{"formula": "AlP", "sg": "P6_3/mmc, hexagonal", "xc": "PET-OMat-S (machine-learned potential)", "volume of the conventional unit cell [Å³]": 79.41, "number of atoms in the cell": 4}
{"formula": "SnGe", "sg": "P-3m1, trigonal", "xc": "PET-MAD-S 1.6 (machine-learned potential)", "volume of the conventional unit cell [Å³]": 232.6, "number of atoms in the cell": 8}
{"formula": "R8 Ge", "sg": "R-3, rhombohedral", "xc": "PET-OMat-S (machine-learned potential)", "unit cell volume (hexagonal axes) [Å³]": 520.3, "number of atoms in the cell": 24}
{"formula": "ScZrN", "sg": "R3m, rhombohedral", "xc": "r2SCAN meta-GGA", "cell volume V (hexagonal axes, 9 atoms) [Å³]": 145.0, "volume per atom [Å³]": 16.11}
{"formula": "CdCrTe2", "sg": "Cm, monoclinic", "xc": "DFT (PBE)", "remark": "not the ground state", "conventional cell volume (Z = 2) [Å³]": 266.3, "volume per atom [Å³]": 33.28}
{"formula": "SrCaMg4Sb4", "sg": "P2/m, monoclinic", "xc": "PBEsol+U", "volume of the unit cell [Å³]": 288.0, "number of atoms in the cell": 10}
{"formula": "CaPd2GeSi", "sg": "P4/nmm, tetragonal", "xc": "r²SCAN+rVV10", "unit cell volume [Å³]": 179.5, "number of formula units Z": 2}
{"formula": "NiPdSi", "sg": "P-62m", "xc": "DFT-LDA", "unit cell volume [Å³]": 109.0, "number of atoms in the cell": 9}